{"formula": "ordered Ba0.5Sr0.25Ca0.25Se", "sg": "P2/m", "xc": "r²SCAN+rVV10", "rms displacement along one axis at 298 K (Ba) [Å]": 0.099, "rms displacement along one axis at 298 K (Sr) [Å]": 0.097, "rms displacement along one axis at 298 K (Ca) [Å]": 0.107, "rms displacement along one axis at 298 K (Se) [Å]": 0.100}
{"formula": "Mg5MnSe6", "sg": "C2/m", "xc": "r2SCAN", "rms displacement along one axis at 298 K (Mg) [Å]": 0.106, "rms displacement along one axis at 298 K (Mn) [Å]": 0.109, "rms displacement along one axis at 298 K (Se) [Å]": 0.088}
{"formula": "AlPS4 (aluminium thiophosphate)", "sg": "I222", "xc": "r²SCAN+rVV10", "rms displacement along one axis at 298 K (Al) [Å]": 0.160, "rms displacement along one axis at 298 K (P) [Å]": 0.143, "rms displacement along one axis at 298 K (S) [Å]": 0.169}
{"formula": "TiAl3-type HfGa3", "xc": "r2SCAN", "rms displacement along one axis at 298 K (Hf) [Å]": 0.062, "rms displacement along one axis at 298 K (Ga) [Å]": 0.092}
{"formula": "lead thorium iodide PbThI6", "sg": "P-31c", "xc": "r²SCAN+rVV10", "rms displacement along one axis at 298 K (Pb) [Å]": 0.166, "rms displacement along one axis at 298 K (Th) [Å]": 0.137, "rms displacement along one axis at 298 K (I) [Å]": 0.185}
{"formula": "Cu2C3S3", "sg": "P-1", "xc": "r2SCAN", "rms displacement along one axis at 298 K (Cu) [Å]": 0.146, "rms displacement along one axis at 298 K (C) [Å]": 0.095, "rms displacement along one axis at 298 K (S) [Å]": 0.112}
{"formula": "strontium nickel fluoride SrNi2F6", "sg": "P-31m", "xc": "r²SCAN+U", "rms displacement along one axis at 298 K (Sr) [Å]": 0.093, "rms displacement along one axis at 298 K (Ni) [Å]": 0.090, "rms displacement along one axis at 298 K (F) [Å]": 0.122}
{"formula": "Ni3(AsO4)2", "sg": "P-1", "xc": "r²SCAN+U", "rms displacement along one axis at 298 K (Ni) [Å]": 0.078, "rms displacement along one axis at 298 K (As) [Å]": 0.062, "rms displacement along one axis at 298 K (O) [Å]": 0.080}
{"formula": "dysprosium nickel antimonide Dy5Ni2Sb", "sg": "I4/mcm", "xc": "r2SCAN", "rms displacement along one axis at 298 K (Dy) [Å]": 0.118, "rms displacement along one axis at 298 K (Ni) [Å]": 0.116, "rms displacement along one axis at 298 K (Sb) [Å]": 0.096}
{"formula": "cesium molybdenum chloride Cs3Mo2Cl9", "sg": "P6_3/mmc", "xc": "r²SCAN+U+rVV10", "rms displacement along one axis at 298 K (Cs) [Å]": 0.158, "rms displacement along one axis at 298 K (Mo) [Å]": 0.124, "rms displacement along one axis at 298 K (Cl) [Å]": 0.151}
{"formula": "Ca2PdNbO6", "sg": "P21/m", "xc": "r2SCAN", "rms displacement along one axis at 298 K (Ca) [Å]": 0.085, "rms displacement along one axis at 298 K (Pd) [Å]": 0.060, "rms displacement along one axis at 298 K (Nb) [Å]": 0.061, "rms displacement along one axis at 298 K (O) [Å]": 0.084}
{"formula": "manganese gallium sulfide Mn2Ga2S5", "sg": "P-3m1", "xc": "r²SCAN+rVV10", "rms displacement along one axis at 298 K (Mn) [Å]": 0.123, "rms displacement along one axis at 298 K (Ga) [Å]": 0.102, "rms displacement along one axis at 298 K (S) [Å]": 0.105}
{"formula": "Ba3SeO6", "sg": "R-3", "xc": "r2SCAN", "rms displacement along one axis at 298 K (Ba) [Å]": 0.106, "rms displacement along one axis at 298 K (Se) [Å]": 0.074, "rms displacement along one axis at 298 K (O) [Å]": 0.140}
{"formula": "ZnBeSe2", "sg": "Pmn21", "xc": "r2SCAN", "rms displacement along one axis at 298 K (Zn) [Å]": 0.102, "rms displacement along one axis at 298 K (Be) [Å]": 0.098, "rms displacement along one axis at 298 K (Se) [Å]": 0.084}
{"formula": "zinc manganese fluoride ZnMnF6", "sg": "R-3", "xc": "r²SCAN+U", "rms displacement along one axis at 298 K (Zn) [Å]": 0.089, "rms displacement along one axis at 298 K (Mn) [Å]": 0.077, "rms displacement along one axis at 298 K (F) [Å]": 0.109}
{"formula": "TlAsF6 (thallium(I) hexafluoroarsenate)", "sg": "R-3", "xc": "r2SCAN", "rms displacement along one axis at 298 K (Tl) [Å]": 0.183, "rms displacement along one axis at 298 K (As) [Å]": 0.144, "rms displacement along one axis at 298 K (F) [Å]": 0.193}
{"formula": "olivine lithium magnesium orthophosphate", "xc": "r2SCAN", "rms displacement along one axis at 298 K (Li) [Å]": 0.125, "rms displacement along one axis at 298 K (Mg) [Å]": 0.074, "rms displacement along one axis at 298 K (P) [Å]": 0.062, "rms displacement along one axis at 298 K (O) [Å]": 0.079}
{"formula": "strontium yttrium chromium oxide Sr3YCr2O8", "sg": "P1", "xc": "r²SCAN+U", "rms displacement along one axis at 298 K (Sr) [Å]": 0.073, "rms displacement along one axis at 298 K (Y) [Å]": 0.072, "rms displacement along one axis at 298 K (Cr) [Å]": 0.058, "rms displacement along one axis at 298 K (O) [Å]": 0.084}
{"formula": "La-Ni-In compound La5Ni6In11", "sg": "Cmmm", "xc": "r2SCAN", "rms displacement along one axis at 298 K (La) [Å]": 0.091, "rms displacement along one axis at 298 K (Ni) [Å]": 0.100, "rms displacement along one axis at 298 K (In) [Å]": 0.092}
{"formula": "bismuth indium selenide BiInSe3", "sg": "R3m", "xc": "r²SCAN+rVV10", "rms displacement along one axis at 298 K (Bi) [Å]": 0.115, "rms displacement along one axis at 298 K (In) [Å]": 0.128, "rms displacement along one axis at 298 K (Se) [Å]": 0.115}
{"formula": "terbium vanadium oxide TbVO3", "sg": "Pnma", "xc": "r²SCAN+U", "rms displacement along one axis at 298 K (Tb) [Å]": 0.064, "rms displacement along one axis at 298 K (V) [Å]": 0.056, "rms displacement along one axis at 298 K (O) [Å]": 0.072}
{"formula": "copper cobalt palladium oxide CuCoPdO4", "sg": "Imma", "xc": "r²SCAN+U", "rms displacement along one axis at 298 K (Cu) [Å]": 0.085, "rms displacement along one axis at 298 K (Co) [Å]": 0.054, "rms displacement along one axis at 298 K (Pd) [Å]": 0.053, "rms displacement along one axis at 298 K (O) [Å]": 0.067}
{"formula": "KIn(SeO3)2", "sg": "Pnma", "xc": "r2SCAN", "rms displacement along one axis at 298 K (K) [Å]": 0.123, "rms displacement along one axis at 298 K (In) [Å]": 0.089, "rms displacement along one axis at 298 K (Se) [Å]": 0.097, "rms displacement along one axis at 298 K (O) [Å]": 0.123}
{"formula": "Sr3TiV2O9", "sg": "C2", "xc": "r²SCAN+U", "rms displacement along one axis at 298 K (Sr) [Å]": 0.079, "rms displacement along one axis at 298 K (Ti) [Å]": 0.059, "rms displacement along one axis at 298 K (V) [Å]": 0.057, "rms displacement along one axis at 298 K (O) [Å]": 0.086}
{"formula": "ZrTeO5", "sg": "C2/c", "xc": "r2SCAN", "rms displacement along one axis at 298 K (Zr) [Å]": 0.057, "rms displacement along one axis at 298 K (Te) [Å]": 0.047, "rms displacement along one axis at 298 K (O) [Å]": 0.084}
{"formula": "strontium cobalt germanide SrCo2Ge2", "sg": "I4/mmm", "xc": "r2SCAN", "rms displacement along one axis at 298 K (Sr) [Å]": 0.084, "rms displacement along one axis at 298 K (Co) [Å]": 0.082, "rms displacement along one axis at 298 K (Ge) [Å]": 0.084}
{"formula": "ordered MgSe0.75S0.25", "sg": "Pm-3m", "xc": "r2SCAN", "rms displacement along one axis at 298 K (Mg) [Å]": 0.109, "rms displacement along one axis at 298 K (Se) [Å]": 0.084, "rms displacement along one axis at 298 K (S) [Å]": 0.092}
{"formula": "yttrium bismuth ruthenium oxide Y3BiRu4O14", "sg": "R-3m", "xc": "r2SCAN", "rms displacement along one axis at 298 K (Y) [Å]": 0.080, "rms displacement along one axis at 298 K (Bi) [Å]": 0.082, "rms displacement along one axis at 298 K (Ru) [Å]": 0.053, "rms displacement along one axis at 298 K (O) [Å]": 0.074}
{"formula": "AgCuHgSnS4", "sg": "I-4", "xc": "r2SCAN", "rms displacement along one axis at 298 K (Ag) [Å]": 0.177, "rms displacement along one axis at 298 K (Cu) [Å]": 0.143, "rms displacement along one axis at 298 K (Hg) [Å]": 0.161, "rms displacement along one axis at 298 K (Sn) [Å]": 0.104, "rms displacement along one axis at 298 K (S) [Å]": 0.119}
{"formula": "ordered Hf0.5Zr0.5O2", "sg": "P-1", "xc": "r2SCAN", "rms displacement along one axis at 298 K (Hf) [Å]": 0.053, "rms displacement along one axis at 298 K (Zr) [Å]": 0.053, "rms displacement along one axis at 298 K (O) [Å]": 0.071}
{"formula": "Cs3Tl2Cl9 (cesium enneachlorodithallate(III))", "sg": "R-3c", "xc": "r²SCAN+rVV10", "rms displacement along one axis at 298 K (Cs) [Å]": 0.166, "rms displacement along one axis at 298 K (Tl) [Å]": 0.140, "rms displacement along one axis at 298 K (Cl) [Å]": 0.164}
{"formula": "quartz-type boron arsenate", "sg": "P3_121", "xc": "r2SCAN", "rms displacement along one axis at 298 K (B) [Å]": 0.073, "rms displacement along one axis at 298 K (As) [Å]": 0.063, "rms displacement along one axis at 298 K (O) [Å]": 0.088}